First-principles data

Q: What does BEEF-vdW give for P2O2Se (I4/mmm)?
A: The density of states N(E) averaged over approximately EF ± 0.2 eV is 0.112 states/eV per atom.

Q: What does r2SCAN meta-GGA give for a (101) slab of Na2PdCl4 (sodium tetrachloropalladate) (P4/ncc) (outermost layer Cl, subsurface Cl, from the bulk band edges)?
A: The surface EA is 4.87 eV.

Task: estimate the r2SCAN meta-GGA result for AlFe8TaZr2 (R3m).
Answer: ħω_p 2.98 eV, rms band velocity at the Fermi level 2.97 ×10⁵ m/s, product of electrical resistivity ρ and carrier mean free path λ 17.8 ×10⁻¹⁶ Ω m², lowest Drude plasma frequency 2.82 eV, maximum Drude plasma frequency 3.06 eV and ρλ product along the best axis 16.7 ×10⁻¹⁶ Ω m²

Q: What does r2SCAN+U give for IrFe2Sr3O9 (P-3m1)?
A: The energy above hull (E_hull) is 0.0 meV per atom, the density ρ is 6.41 g/cm3 and the heat of formation with spin-orbit effects included is -2.210 eV atom⁻¹.

Q: What does HSE06 hybrid DFT give for Ag3SbTe4 (Pmn2_1)?
A: The computed Eg (direct) is 0.22 eV and the computed electronic band gap Eg with SOC included is 0.00 eV.

Task: estimate the vdW-DF2 result for InCdRbI4Br2 (C2) (+0.75% biaxial strain in the (001) plane) (remark: doubtful: it relaxed to a cell whose proportions differ from the given one's by over 8%).
Answer: ΔE vs. the undeformed cell 0.356 meV per atom and mean in-plane stress (negative in compression) 0.189 GPa

Q: What does r2SCAN+rVV10 and r2SCAN give for wurtzite indium phosphide (P6_3mc)?
A: The maximum thickness-shear electromechanical coupling coefficient k² is 0.2 %, the maximum clamped-film piezoelectric constant e31,f is 0.12 C/m² and the energy harvesting figure of merit in the optimum orientation is 0.1 GPa.

Q: What does r2SCAN meta-GGA give for Zn2EuBaO2Se2 (P3m1)?
A: The net magnetic moment μ is 0.87 Bohr magnetons per atom.

Q: What does r2SCAN+rVV10 give for K3Ga3As4 (Pnna)?
A: The n(K 3p) per atom summed over filled states is 6.0, the DOS-weighted average of E − E_VBM over occupied K 3p states is -14.43 eV, the n(Ga 4s) per atom summed over filled states is 1.1, the DOS-weighted average of E − E_VBM over occupied Ga 4s states is -6.40 eV, the n(Ga 4p) per atom summed over filled states is 1.9 and the n(As 4s) per atom summed over filled states is 1.6.

Q: What does r2SCAN meta-GGA give for SnRuCo2 (Fm-3m)?
A: The density of states N(E) averaged over approximately EF ± 0.2 eV is 0.576 states/eV per atom, the average Fermi velocity is 4.783 10⁵ m/s, the spin polarization near the Fermi level is -38.51 % and the largest atomic spin magnetic moment is 1.755 Bohr magnetons.

Task: estimate the r2SCAN meta-GGA result for SnPO4 (P2_1/c).
Answer: n(Sn 5s) per atom summed over filled states 1.2, DOS-weighted average of E − E_VBM over occupied Sn 5s states -4.41 eV, n(Sn 5p) per atom summed over filled states 0.9, DOS-weighted average of E − E_VBM over occupied Sn 5p states -4.95 eV, n(P 3p) per atom summed over filled states 1.0 and DOS-weighted average of E − E_VBM over occupied P 3p states -5.80 eV

Task: estimate the r2SCAN+rVV10 result for CdKAsCl6 (P312).
Answer: energy above hull (E_hull) 65 meV per atom, cohesive energy per atom 2.81 eV atom⁻¹ and density ρ 2.87 g/cm3